crystal; symmetry; functional; result
Tl5Rh2Cl12; C2/m; r²SCAN+rVV10; "Tl 6s electron count per atom (filled states) 1.8; barycentre of the filled part of the Tl 6s band referenced to the Fermi energy -4.56 eV; Tl 6p electron count per atom (filled states) 0.9; Rh 4d electron count per atom (filled states) 7.7; barycentre of the filled part of the Rh 4d band referenced to the Fermi energy -3.14 eV; Cl 3p electron count per atom (filled states) 5.3"
β-V4As3; -; DFT (r2SCAN); "V 3d electron count per atom (filled states) 4.0; barycentre of the filled part of the V 3d band referenced to the Fermi energy -1.90 eV; As 4s electron count per atom (filled states) 1.6; barycentre of the filled part of the As 4s band referenced to the Fermi energy -11.82 eV; As 4p electron count per atom (filled states) 3.8; barycentre of the filled part of the As 4p band referenced to the Fermi energy -3.98 eV"
RbCaGeBr5; C2/c, no. 15; r²SCAN+rVV10; "Rb 4p electron count per atom (filled states) 6.0; occupied Rb 4p band center relative to the valence band maximum -9.72 eV; Ge 4s electron count per atom (filled states) 1.9; occupied Ge 4s band center relative to the valence band maximum -6.00 eV; Ge 4p electron count per atom (filled states) 1.6; Br 4p electron count per atom (filled states) 5.6"
Sr2GeTeSe5; Cmc21; r²SCAN+rVV10; "Ge 4s electron count per atom (filled states) 1.5; barycentre of the filled part of the Ge 4s band referenced to the Fermi energy -8.95 eV; Ge 4p electron count per atom (filled states) 2.3; Te 5s electron count per atom (filled states) 1.9; barycentre of the filled part of the Te 5s band referenced to the Fermi energy -11.87 eV; Te 5p electron count per atom (filled states) 3.5"
Hf3Ir2Ga3; P-62m, no. 189; DFT (r2SCAN); "Hf 5d electron count per atom (filled states) 3.0; barycentre of the filled part of the Hf 5d band referenced to the Fermi energy -3.12 eV; Ir 5d electron count per atom (filled states) 7.9; barycentre of the filled part of the Ir 5d band referenced to the Fermi energy -3.54 eV; Ga 4s electron count per atom (filled states) 1.1; barycentre of the filled part of the Ga 4s band referenced to the Fermi energy -6.65 eV"
Sc8IrIn3; P6_3mc, no. 186; DFT (r2SCAN); "Sc 3d electron count per atom (filled states) 1.8; barycentre of the filled part of the Sc 3d band referenced to the Fermi energy -1.48 eV; Ir 5d electron count per atom (filled states) 8.0; barycentre of the filled part of the Ir 5d band referenced to the Fermi energy -2.97 eV; In 5s electron count per atom (filled states) 1.3; barycentre of the filled part of the In 5s band referenced to the Fermi energy -5.94 eV"
Hg3ZrTe2Br6; C2/m; r²SCAN+rVV10; "Hg 5d electron count per atom (filled states) 9.9; occupied Hg 5d band center relative to the valence band maximum -5.88 eV; Zr 4d electron count per atom (filled states) 2.5; Te 5s electron count per atom (filled states) 1.9; occupied Te 5s band center relative to the valence band maximum -10.46 eV; Te 5p electron count per atom (filled states) 4.4"
BiCrO3; P21/c; r²SCAN+U; "Bi 6s electron count per atom (filled states) 1.7; occupied Bi 6s band center relative to the valence band maximum -9.31 eV; Bi 6p electron count per atom (filled states) 1.4; occupied Bi 6p band center relative to the valence band maximum -4.47 eV; Cr 3d electron count per atom (filled states) 4.1; occupied Cr 3d band center relative to the valence band maximum -2.36 eV"
In11S16; P-4m2, no. 115; DFT (r2SCAN); "In 5s electron count per atom (filled states) 1.0; barycentre of the filled part of the In 5s band referenced to the Fermi energy -7.70 eV; In 5p electron count per atom (filled states) 1.5; S 3p electron count per atom (filled states) 4.6; barycentre of the filled part of the S 3p band referenced to the Fermi energy -4.24 eV"
CdZnO2; P21; DFT (r2SCAN); "Cd 4d electron count per atom (filled states) 9.9; occupied Cd 4d band center relative to the valence band maximum -6.97 eV; Zn 3d electron count per atom (filled states) 9.9; occupied Zn 3d band center relative to the valence band maximum -4.66 eV; O 2p electron count per atom (filled states) 5.3; occupied O 2p band center relative to the valence band maximum -2.44 eV"
YNi2; Fd-3m; DFT (r2SCAN); "Y 4d electron count per atom (filled states) 2.3; barycentre of the filled part of the Y 4d band referenced to the Fermi energy -2.58 eV; Ni 3d electron count per atom (filled states) 8.9; barycentre of the filled part of the Ni 3d band referenced to the Fermi energy -1.92 eV"
K2UO2Br4; C2/m; r²SCAN+rVV10; "O 2p electron count per atom (filled states) 4.3; occupied O 2p band center relative to the valence band maximum -2.93 eV; Br 4p electron count per atom (filled states) 5.4; occupied Br 4p band center relative to the valence band maximum -1.07 eV"
Nb5Ge; Cmmm, no. 65; DFT (r2SCAN); "Nb 4d electron count per atom (filled states) 4.2; barycentre of the filled part of the Nb 4d band referenced to the Fermi energy -1.87 eV; Ge 4s electron count per atom (filled states) 1.3; barycentre of the filled part of the Ge 4s band referenced to the Fermi energy -9.38 eV; Ge 4p electron count per atom (filled states) 3.0; barycentre of the filled part of the Ge 4p band referenced to the Fermi energy -3.36 eV"
Ba2ZnCl6; P21/c; r²SCAN+rVV10; "Ba 5p electron count per atom (filled states) 6.0; occupied Ba 5p band center relative to the valence band maximum -10.59 eV; Zn 3d electron count per atom (filled states) 10; occupied Zn 3d band center relative to the valence band maximum -4.81 eV; Cl 3p electron count per atom (filled states) 5.7; occupied Cl 3p band center relative to the valence band maximum -1.34 eV"
BaZn2Ga2; P4/nmm, no. 129; DFT (r2SCAN); "Ga 4p electron count per atom (filled states) 3.0; barycentre of the filled part of the Ga 4p band referenced to the Fermi energy -2.19 eV"
C11H11CaNO7; P-1, no. 2; r²SCAN+rVV10; "H 1s electron count per atom (filled states) 0.6; occupied H 1s band center relative to the valence band maximum -6.21 eV"
LuTaO4 (lutetium tantalate); I4_1/a, no. 88; DFT (r2SCAN); "Lu 5d electron count per atom (filled states) 1.1; occupied Lu 5d band center relative to the valence band maximum -3.12 eV; Lu 4f electron count per atom (filled states) 14; occupied Lu 4f band center relative to the valence band maximum -1.57 eV; Ta 5d electron count per atom (filled states) 2.4; occupied Ta 5d band center relative to the valence band maximum -3.53 eV"
C11H8F7N2O3PS; Pc, no. 7; r²SCAN+rVV10; "C 2p electron count per atom (filled states) 2.6; occupied C 2p band center relative to the valence band maximum -4.90 eV; H 1s electron count per atom (filled states) 0.7; occupied H 1s band center relative to the valence band maximum -5.58 eV; P 3p electron count per atom (filled states) 1.1; occupied P 3p band center relative to the valence band maximum -7.38 eV"
Co5PdTe12; C2/m, no. 12; r²SCAN+rVV10; "Te 5p electron count per atom (filled states) 4.1; barycentre of the filled part of the Te 5p band referenced to the Fermi energy -3.25 eV"
Sc5AsSe4; Immm; DFT (r2SCAN); "Se 4p electron count per atom (filled states) 4.8; barycentre of the filled part of the Se 4p band referenced to the Fermi energy -5.25 eV"
Fr3Cu3Sb2; R-3m, no. 166; r²SCAN+rVV10; "Cu 3d electron count per atom (filled states) 9.9; occupied Cu 3d band center relative to the valence band maximum -1.72 eV; Sb 5s electron count per atom (filled states) 1.7; occupied Sb 5s band center relative to the valence band maximum -8.59 eV; Sb 5p electron count per atom (filled states) 4.4; occupied Sb 5p band center relative to the valence band maximum -1.57 eV"
GdRu2SiC; Cmcm; DFT (r2SCAN); "Gd 5d electron count per atom (filled states) 2.1; Gd 4f electron count per atom (filled states) 7.1; barycentre of the filled part of the Gd 4f band referenced to the Fermi energy -4.92 eV; Ru 4d electron count per atom (filled states) 7.3; barycentre of the filled part of the Ru 4d band referenced to the Fermi energy -2.98 eV; Si 3p electron count per atom (filled states) 2.7"
V2W3Mo4; P-3m1, no. 164; DFT (r2SCAN); "V 3d electron count per atom (filled states) 3.8; barycentre of the filled part of the V 3d band referenced to the Fermi energy -1.88 eV; W 5d electron count per atom (filled states) 4.9; barycentre of the filled part of the W 5d band referenced to the Fermi energy -2.84 eV; Mo 4d electron count per atom (filled states) 5.3; barycentre of the filled part of the Mo 4d band referenced to the Fermi energy -2.64 eV"
FeCoSb4; P2/m, no. 10; DFT (r2SCAN); "Fe 3d electron count per atom (filled states) 7.1; barycentre of the filled part of the Fe 3d band referenced to the Fermi energy -1.64 eV; Co 3d electron count per atom (filled states) 8.0; barycentre of the filled part of the Co 3d band referenced to the Fermi energy -2.05 eV; Sb 5s electron count per atom (filled states) 1.7; barycentre of the filled part of the Sb 5s band referenced to the Fermi energy -9.38 eV"